Calculated properties

alpha-Sn2Pd was studied in G0W0@r²SCAN, where its G0W0 electron lifetime at 2 eV equals 11.9 fs, its mean free path for inelastic scattering of 2 eV electrons at the G0W0 level equals 9.6 nm, its mean free path for inelastic scattering of 5 eV electrons at the G0W0 level equals 1.8 nm, its inelastic lifetime τ of 2 eV holes in the G0W0 approximation equals 16.4 fs and its inelastic mean free path (IMFP) of 2 eV holes from G₀W₀ equals 6.2 nm.
A Cl atom occupying an O lattice site (Cl_O) in pseudowollastonite (calcium metasilicate) in C2/c (site 8f at 0.15 0.15 0.19, in the growth that favours it most) was studied in r²SCAN with HSE06 band edges, where its formation energy (charge +1, Fermi level at VBM) equals -1.78 eV, its formation energy (charge 0, Fermi level at VBM) equals 3.43 eV and its formation energy (charge -1, Fermi level at VBM) equals 7.67 eV.